Formula & Space group & Theory & Result \\
\hline
tetragonal strontium palladium lithium nitride Sr₂PdLiN & No. 123 & PET-MAD-S 1.6 (machine-learned potential) & unit-cell volume (Z = 1) 107.2 Å³ \\
monoclinic potassium telluride K₂Te₅ & No. 12 & r2SCAN & cell volume 531.8 Å³; number of atoms in the cell 14 \\
trigonal ordered MoSe₁.₅S₀.₅ & No. 156 & r2SCAN+rVV10 & unit cell volume 119.8 Å³; number of atoms in the cell 6 \\
orthorhombic Ca₅Se₄Te & No. 71 & PET-OMat-S+D3(BJ) (machine-learned potential) & conventional cell volume 530.9 Å³; number of formula units Z 2 \\
MnSbTe3 & C2/m & rev-vdW-DF2 & unit cell volume 582.3 Å³; number of atoms in the cell 20 \\
monoclinic WMo₆ intermetallic & No. 12 & PET-OMat-S (machine-learned potential) & unit-cell volume (14 atoms) 221.8 Å³ \\
monoclinic Ge₂Bi₂Se₅ & No. 8 & LDA & cell volume V (Z = 2) 465.7 Å³ \\
orthorhombic In₃GaP₃Sb & No. 25 & SCAN0 & unit-cell volume 205.0 Å³; number of formula units Z 1 \\
monoclinic Ag₂OF & No. 14 & r2SCAN & cell volume (16 atoms) 224.5 Å³; volume per atom 14.03 Å³ \\
tetragonal magnesium niobium oxide Mg₄NbO₅ & No. 87 & SG4 & conventional cell volume 195.6 Å³; number of atoms in the cell 20 \\
tetragonal V₅WRu₄ intermetallic & No. 123 & r2SCAN & unit cell volume 135.5 Å³; number of atoms in the cell 10; volume per atom 13.55 Å³ \\
CaPtGaAl2 & I4mm & MS2 & unit cell volume 192.6 Å³; number of formula units Z 2; volume per atom 19.26 Å³ \\
FeAsTe & P21/c & N12 & cell volume 202.0 Å³; number of atoms in the cell 12 \\
trigonal rubidium lithium vanadium fluoride Rb₃Li₂VF₈ & No. 164 & r2SCAN+U & unit cell volume 220.4 Å³; number of atoms in the cell 14; volume per atom 15.74 Å³ \\
wurtzite SiGe & No. 186 & GFN1-xTB (tight binding) & unit cell volume 92.63 Å³; number of formula units Z 2 \\
C4H10N2O & P21/c & r2SCAN+rVV10 & volume of the unit cell 515.4 Å³; number of atoms in the cell 68 \\
alpha-ThSi2-type lanthanum disilicide & - & PBEsol+U & volume of the conventional unit cell 252.4 Å³; number of formula units Z 4; volume per atom 21.03 Å³ \\
tetragonal LuSc₅Ru₄Al₂ intermetallic & No. 139 & PBEsol & cell volume 414.3 Å³; number of atoms in the cell 24 \\
PrB3O6 & C2/c & r2SCAN & unit cell volume 412.8 Å³; number of atoms in the cell 40 \\
tetragonal potassium lanthanum titanium oxide KLaTi₂O₆ & No. 123 & PBEsol & unit cell volume 118.4 Å³; number of atoms in the cell 10 \\
hexagonal TaRu₂ intermetallic & No. 187 & PET-OMAD-S (machine-learned potential) & conventional cell volume (Z = 2) 88.40 Å³ \\
Ni & Cmcm & PET-OMat-S (machine-learned potential) & volume of the unit cell (4 atoms) 45.34 Å³ \\
tetragonal ordered Si₂.₅Ge₀.₅C₂ & No. 119 & PET-MAD-S 1.6 (machine-learned potential) & conventional cell volume (20 atoms) 239.0 Å³ \\
K2ZrTiO6 & Cm & HSE06 & cell volume 267.5 Å³; number of atoms in the cell 20; volume per atom 13.38 Å³ \\
triclinic yttrium tantalum rhenium oxide Y₄Ta₁₁ReO₃₆ & No. 1 & r2SCANh & unit cell volume 638.6 Å³; number of formula units Z 1 \\
monoclinic titanium tungsten nitride Ti₈W₃N₁₂ & No. 12 & r2SCAN & cell volume 907.1 Å³; number of atoms in the cell 92; volume per atom 9.860 Å³ \\
rhombohedral mercury cadmium sulfide HgCd₄S₅ & No. 160 & Stillinger-Weber (force field) & cell volume V (hexagonal axes) 746.8 Å³; number of formula units Z 3; volume per atom 24.89 Å³ \\
rock-salt NbC & Fm-3m & r2SCAN & unit cell volume (Z = 4) 90.08 Å³ \\
trigonal sodium cerium bromide Na₄Ce₂Br₉ & No. 165 & r2SCAN+U & unit cell volume 979.2 Å³; number of atoms in the cell 30 \\
orthorhombic ZrTiCr₂Mn₂ intermetallic & No. 44 & r2SCAN & volume of the unit cell 184.4 Å³; number of formula units Z 2; volume per atom 15.37 Å³ \\
orthorhombic strontium protactinium phosphide Sr₂PaP₃ & No. 70 & r2SCAN+rVV10 & unit cell volume (96 atoms) 2538 Å³; volume per atom 26.44 Å³ \\
Cu4IrO4 & Pmm2 & r2SCAN & cell volume V (Z = 8) 791.3 Å³; volume per atom 10.99 Å³ \\